Computed values

Crystal	Space group	Functional	Result
CsRbK4Bi2	P-6m2	r2SCAN+rVV10	unit cell volume 385.1 Å³; number of formula units Z 1
In2Ga2MgCdO8	Cm	MACE-MPA-0 (machine-learned potential)	cell volume V 356.2 Å³; number of formula units Z 2
PbB2HfS6	R-3	DFT-LDA	unit cell volume (hexagonal axes) 622.3 Å³; number of formula units Z 3
AgGaTe2 (silver gallium telluride)	I-42d	DFT (PBEsol)	unit cell volume (16 atoms) 477.2 Å³; volume per atom 29.82 Å³
ScNi2Al	Pnma	DFT (r2SCAN)	volume of the conventional unit cell (Z = 4) 231.4 Å³
BaAg(SO4)2	C2/m	DFT (r2SCAN)	unit cell volume 361.9 Å³; number of formula units Z 2
CsKLiSb	P21/m	DFT (r2SCAN)	volume of the unit cell (Z = 2) 310.5 Å³
Cu2CdSnS2Se2	C2	DFT (r2SCAN)	cell volume (Z = 2) 364.9 Å³
SrZnBr4	I41/a	r2SCAN+rVV10	unit cell volume 708.0 Å³; number of formula units Z 4
zinc blende cadmium telluride	F-43m	DFT (r2SCAN)	unit cell volume 282.1 Å³; number of formula units Z 4; volume per atom 35.26 Å³
Mn2B (dimanganese boride)	I4/mcm	DFT-LDA	conventional cell volume (Z = 4) 99.27 Å³; volume per atom 8.273 Å³
MnP-type RhSb	-	DFT (r2SCAN)	volume of the unit cell 149.3 Å³; number of formula units Z 4; volume per atom 18.66 Å³
Cu3TaSe3S	R3m	DFT (PBEsol)	unit cell volume (hexagonal axes, Z = 3) 515.5 Å³; volume per atom 21.48 Å³
Al4NSb3	I-42m	MACE-MPA-0 (machine-learned potential)	cell volume V 374.2 Å³; number of formula units Z 2
Cs2VF6	Cmcm	r2SCAN+U	unit cell volume 657.7 Å³; number of atoms in the cell 36
Gd2Ge2O7 (gadolinium pyrogermanate)	P41212	DFT (r2SCAN)	cell volume 595.3 Å³; number of formula units Z 4; volume per atom 13.53 Å³
BaSrCaP2	P21/m	r2SCANh	volume of the unit cell (Z = 2) 326.3 Å³; volume per atom 32.63 Å³
Ti2ZrRh	P4/mmm	DFT (PBEsol)	unit cell volume (4 atoms) 66.73 Å³; volume per atom 16.68 Å³
ZrPt8	I4/mmm	EAM (force field)	unit cell volume (18 atoms) 287.7 Å³
BeGeP2	Pna21	hybrid DFT (HSE06)	unit cell volume (Z = 4) 278.1 Å³; volume per atom 17.38 Å³
KSc(SO4)2	P-3m1	PBE0	unit cell volume 187.2 Å³; number of formula units Z 1; volume per atom 15.60 Å³
BaCu2O4	Pnma	DFT (r2SCAN)	unit cell volume 439.0 Å³; number of atoms in the cell 28
ordered Hf0.5Zr0.5O2	P-4m2	PET-OMat-S+D3(BJ) (machine-learned potential)	cell volume (6 atoms) 66.99 Å³
ordered In0.5Al0.5Se	P4/mmm	PET-OMat-S (machine-learned potential)	cell volume V 94.05 Å³; number of atoms in the cell 4
TiIrCoPt	F-43m	MACE-MPA-0 (machine-learned potential)	unit cell volume 228.5 Å³; number of atoms in the cell 16
MoPd4	I4/mmm	PBEsol+D3(BJ)-ATM	conventional cell volume 142.7 Å³; number of atoms in the cell 10; volume per atom 14.27 Å³
ordered MnSe0.5Te0.5	P2/m	PET-OMat-S (machine-learned potential)	unit cell volume (4 atoms) 89.15 Å³; volume per atom 22.29 Å³
Cs6AgAu3I2	I4mm	DFT (r2SCAN)	unit cell volume (24 atoms) 1038 Å³; volume per atom 43.27 Å³
PtPdHgIn	Pmmm	DFT (r2SCAN)	cell volume 70.51 Å³; number of formula units Z 1; volume per atom 17.63 Å³
AuCuSn8	C222	PET-OMat-S (machine-learned potential)	conventional cell volume (20 atoms) 511.3 Å³
MnIrGe2	P6/mmm	MACE-MPA-0 (machine-learned potential)	volume of the unit cell 195.2 Å³; number of atoms in the cell 12
ZnTiTa2O8	P2	DFT (r2SCAN)	unit cell volume 132.4 Å³; number of atoms in the cell 12